formula, space group, theory, result
monoclinic BiAsAl2O6, Pm, MACE-MPA-0 (machine-learned potential), volume of the conventional unit cell (10 atoms) 119.5 Å³
trigonal BaNbP2O8, P-3m1, MACE-MPA-0 (machine-learned potential), volume of the conventional unit cell 185.1 Å³; number of formula units Z 1
Y2ScTe, Amm2, r2SCAN+rVV10, volume of the conventional unit cell (Z = 2) 218.8 Å³
orthorhombic CsCu2Cl3, Cmcm, r2SCAN+rVV10, volume of the conventional unit cell (Z = 4) 586.8 Å³; volume per atom 24.45 Å³
monoclinic LiTl2TaS4, C2, r2SCAN+rVV10, volume of the conventional unit cell (Z = 2) 416.5 Å³; volume per atom 26.03 Å³
CsTa26Nb4S4, P4/mmm, DFT-r2SCAN, volume of the conventional unit cell (Z = 1) 674.1 Å³
rhombohedral Na4BaP2, R-3m, WC, "volume of the conventional unit cell (hexagonal axes, 21 atoms) 525.8 Å³"
rhombohedral ZnSiN2, R3m, PBE+D3(BJ), volume of the conventional unit cell (hexagonal axes) 126.6 Å³; number of atoms in the cell 12
monoclinic InTe2, C2/m, r2SCAN+rVV10, volume of the conventional unit cell (12 atoms) 390.8 Å³
orthorhombic RbLiO, Pnma, DFT-r2SCAN, volume of the conventional unit cell 202.3 Å³; number of atoms in the cell 12; volume per atom 16.86 Å³
LaCuO, P4/nmm, DFT-r2SCAN, volume of the conventional unit cell (Z = 2) 119.4 Å³
nevskite (BiSe), P-3m1, GFN1-xTB (tight binding), volume of the conventional unit cell (12 atoms) 320.7 Å³
orthorhombic Sc4Mn2Ni2Ge3, Cmcm, DFT-PBE, volume of the conventional unit cell (44 atoms) 747.1 Å³
monoclinic InZr2Te4, P2/m, DFT-PBEsol, volume of the conventional unit cell (7 atoms) 222.7 Å³; volume per atom 31.81 Å³
4H-Ge, P6_3/mmc, PET-OMAD-S (machine-learned potential), volume of the conventional unit cell (8 atoms) 182.3 Å³
rhombohedral Cs4CaMg3F12, R-3m, DFT-r2SCAN, "volume of the conventional unit cell (hexagonal axes, Z = 3) 1007 Å³; volume per atom 16.78 Å³"
black dioptase (CuSiO3), R-3, DFT-r2SCAN, volume of the conventional unit cell (hexagonal axes) 1400 Å³; number of formula units Z 18
tetragonal Ba2TaGeO6, P4/mmm, MACE-MPA-0 (machine-learned potential), volume of the conventional unit cell (Z = 1) 143.7 Å³
orthorhombic CdHg2S3, Cmc2_1, DFT-PBEsol, volume of the conventional unit cell (24 atoms) 603.3 Å³; volume per atom 25.14 Å³
orthorhombic ordered PtGa0.5Al1.5, Pmc2_1, DFT-r2SCAN, volume of the conventional unit cell (12 atoms) 186.8 Å³
orthorhombic AgFeO(SeO3), Pbca, r2SCAN+U+rVV10, volume of the conventional unit cell 712.9 Å³; number of atoms in the cell 56
tetragonal BaAg2Sn2, I4/mmm, r2SCAN+rVV10, volume of the conventional unit cell (Z = 2) 265.2 Å³; volume per atom 26.52 Å³
Y4CNS2, P2/m, BEEF-vdW, volume of the conventional unit cell (Z = 1) 147.5 Å³
hexagonal LuCu2Al3, P6/mmm, DFT-r2SCAN, volume of the conventional unit cell (6 atoms) 95.77 Å³
hexagonal MgGeSe2, P6_3mc, DFT (LDA), volume of the conventional unit cell (8 atoms) 196.5 Å³
Ti6IrSn2, P-62m, DFT-r2SCAN, volume of the conventional unit cell 163.3 Å³; number of atoms in the cell 9
triclinic FeBi, P-1, r2SCAN+rVV10, volume of the conventional unit cell (Z = 24) 1143 Å³
InSb, P42/mnm, DFT-r2SCAN, volume of the conventional unit cell 297.7 Å³; number of atoms in the cell 8
orthorhombic Sr3NiAs2S2, Cmcm, DFT-r2SCAN, volume of the conventional unit cell (32 atoms) 948.2 Å³
tetragonal Zn16Ge15Sb32Te, P-4, HSEsol, volume of the conventional unit cell 1809 Å³; number of atoms in the cell 64
A15 Mo3Ge, -, DFT-r2SCAN, volume of the conventional unit cell (8 atoms) 120.6 Å³; volume per atom 15.07 Å³
Ge3TeSe2, P3m1, r2SCANh, volume of the conventional unit cell (Z = 1) 151.3 Å³